tetragonal CaGa2SiN4 (space group I-42m, #121)
functional: AFQMC
cohesive energy: 4.907 eV/atom

tetragonal Ti4Ru5Zn (space group P4/mmm, #123)
functional: DFT-r2SCAN
electron phonon coupling lambda: 0.29
three lowest branches share of lambda: 25 %
superconducting temperature: 0.00 K
superconducting temperature anisotropic: 0.13 K
Sommerfeld coefficient with phonon enhancement: 13 mJ/(K² mol of formula units)
states of both spins at Fermi level: 0.43 per eV per atom